First-principles data

1. LiNbOsSn(110) surface (F-43m), t_film = 13.4 Å: DFT-PBEsol surface energy 2.16 J/m²
2. amorphous HfO2-Ta2O5-La2O3 (molar ratio 70.1:16.2:13.6): r2SCAN+rVV10 (remark: a learned potential made the glass) harmonic heat capacity (100 K) 0.127 J/(g K), harmonic heat capacity (150 K) 0.184 J/(g K), harmonic heat capacity (200 K) 0.228 J/(g K), harmonic heat capacity (250 K) 0.260 J/(g K), harmonic heat capacity (300 K) 0.284 J/(g K), harmonic heat capacity (400 K) 0.315 J/(g K)
3. Co18Au20Ge3 (I4/mmm), (001) surface, slab: large: learned potential, on a structure that it relaxed and DFT didn't adsorption energy of C by a learned potential, on a structure that it relaxed and DFT didn't 4.20 eV, adsorption energy of CH3 by a learned potential, on a structure that it relaxed and DFT didn't 1.12 eV, adsorption energy of C less that of CH3 by a learned potential, on a structure that it relaxed and DFT didn't 3.08 eV
4. CsSrCO3F (P-6m2): HSE06+BSE binding energy of the lowest direct exciton 1.904 eV, refractive index at 589 nm with excitons 1.690